Simulation summary

crystal	symmetry	method	average Ag vibrational frequency ω_av [cm-1]	average Nb vibrational frequency ω_av [cm-1]	average Te vibrational frequency ω_av [cm-1]
Ag₃NbTe₄	#215	r2SCAN+rVV10	99	193	115